When Pd$_{3}$ScAl$_{2}$ (P4/mmm, #123) is calculated with PET-OMAD-S (machine-learned potential), the unit cell volume is 90.89 Å³ and the number of atoms in the cell is 6.
We ran PET-OMat-S (machine-learned potential) on W$_{2}$SiGe$_{3}$ (Amm2, #38) and found that its unit cell volume is 179.8 Å³ and its number of formula units Z is 2.
We ran r2SCAN on Ca$_{6}$Ge$_{2}$O (Fm$\bar{3}$m, #225) and found that its unit cell volume is 874.4 Å³ and its number of atoms in the cell is 36.
When CuCoSe2 (P63mc) is calculated with r2SCAN+rVV10, the unit cell volume (Z = 2) is 136.0 Å³.
We ran r2SCAN+SOC on CuZn$_{4}$ (I4/mmm, #139) and found that its unit cell volume (Z = 2) is 134.2 Å³ and its volume per atom is 13.42 Å³.
When TlK$_{3}$Te$_{4}$ (Immm, #71) is calculated with r2SCAN+rVV10, the unit cell volume is 668.8 Å³ and the number of atoms in the cell is 16.
When Be$_{2}$LiB$_{2}$ (I4$_{1}$/amd, #141) is calculated with PBEsol, the unit cell volume (20 atoms) is 182.2 Å³.
We ran PBEsol on D022-Ga$_{3}$Ti and found that its unit cell volume is 121.7 Å³, its number of atoms in the cell is 8 and its volume per atom is 15.21 Å³.
When TbFeO3 (R3c) is calculated with r2SCAN, the unit cell volume (hexagonal axes) is 347.4 Å³ and the number of atoms in the cell is 30.
We ran r2SCAN+rVV10 on Cu$_{5}$NaS$_{3}$ (P6$_{3}$22, #182) and found that its unit cell volume (Z = 2) is 283.0 Å³.
When GaAlSb2 (C222) is calculated with PBE+rVV10L, the unit cell volume is 189.3 Å³ and the number of formula units Z is 2.
We ran r2SCAN on WV$_{6}$O$_{12}$ (R$\bar{3}$, #148) and found that its unit cell volume (hexagonal axes, 57 atoms) is 574.6 Å³.
We ran HSE06 on K$_{4}$H$_{3}$F (I4/mmm, #139) and found that its unit cell volume (16 atoms) is 347.2 Å³.
We ran MACE-MPA-0+D3(BJ) (machine-learned potential) on NaCrO2 (C2/m) and found that its unit cell volume (8 atoms) is 84.71 Å³ and its volume per atom is 10.59 Å³.
When Zr5TaC4 (P3m1) is calculated with PET-OMAD-S (machine-learned potential), the unit cell volume is 151.5 Å³ and the number of formula units Z is 1.
We ran PBEsol on V$_{2}$Mo$_{3}$HfN$_{6}$ (P3m1, #156) and found that its unit cell volume (12 atoms) is 115.6 Å³.
We ran r2SCAN+rVV10 on 1T-SnSeS and found that its unit cell volume is 74.01 Å³ and its number of formula units Z is 1.
When CdMgTe$_{2}$ (P$\bar{4}$m2, #115) is calculated with optB88-vdW, the unit cell volume is 139.5 Å³ and the number of formula units Z is 1.
When Al$_{2}$S$_{3}$ (R$\bar{3}$c, #167) is calculated with r2SCAN+rVV10, the unit cell volume (hexagonal axes, 30 atoms) is 512.4 Å³ and the volume per atom is 17.08 Å³.
When Al$_{2}$Ga$_{3}$InAs$_{6}$ (Pmm2, #25) is calculated with r2SCAN, the unit cell volume (Z = 1) is 284.3 Å³.
When Al$_{4}$CaSrSi$_{4}$ (P2/m, #10) is calculated with RPBE, the unit cell volume is 224.2 Å³ and the number of formula units Z is 1.
When TaN (P6$_{3}$/mmc, #194) is calculated with BEEF-vdW, the unit cell volume (4 atoms) is 43.19 Å³.
When Mo$_{2}$WGaLiO$_{8}$ (Cmc2$_{1}$, #36) is calculated with HSE06, the unit cell volume is 555.9 Å³, the number of formula units Z is 4 and the volume per atom is 10.69 Å³.
We ran HSE06 on AgMgSeSO$_{6}$ (Cm, #8) and found that its unit cell volume is 289.3 Å³ and its number of atoms in the cell is 20.